At the mBEEF level, GdPd2In3 (P6/mmm) shows a unit-cell volume (6 atoms) of 127.2 Å³ and a volume per atom of 21.20 Å³.

At the DFT-r2SCAN level, TiO(SO4) (titanyl sulfate) (C2/c) shows a cell volume of 673.1 Å³, a number of formula units Z of 8 and a volume per atom of 12.02 Å³.

According to r²SCAN+rVV10, RaCO3 (radium carbonate) (Pnma) has a volume of the unit cell (Z = 4) of 324.6 Å³ and a volume per atom of 16.23 Å³.

At the DFT-PBEsol level, ZnBe4SeTe4 (Imm2) shows a cell volume of 442.5 Å³ and a number of atoms in the cell of 20.